Computed values

| Compound | Space group | System | Method | Electronic heat capacity coefficient γ [mJ/(mol K²)] |
|---|---|---|---|---|
| Zr-Ir-Ru compound Zr₂IrRu₃ | R3̄m | - | PBEsol+DMFT | 24.720 |
| Co₃PtN (cobalt platinum nitride) | Pm3̄m | (001) plane strained biaxially by -2% | PBEsol+DMFT | 85.70 |
| Rh-Ni compound Rh₃Ni | Fmmm | - | PBEsol+DMFT | 23.056 |
| Nb-Co-Ni-Ag compound NbCo₃NiAg | R3m | - | PBEsol+DMFT | 35.274 |
| Zr-Mn-Ir compound ZrMnIr | Imma | (001) plane strained biaxially by -0.75% | PBEsol+DMFT | 22.239 |
| Ni-Al compound NiAl₅ | C2/m | - | PBEsol+DMFT | 5.922 |
| MgTaCo2 | Fm-3m | - | PBEsol+DMFT | 17.052 |
| Y-Ru-Al-Sn compound YRu₃AlSn | P6₃/mmc | - | PBEsol+DMFT | 23.058 |
| Cu2SiSe4 | I-42m | - | PBEsol+DMFT | 13.104 |
| Ru-Co compound Ru₂Co | P6₃/mmc | lattice parameters set to Fe₂Co values | PBEsol+DMFT | 17.694 |
| V₂O₃ (vanadium oxide) | C2/m | - | PBEsol+DMFT | 51.70 |
| beta-Nb₂N | P3̄1m | - | PBEsol+DMFT | 3.033 |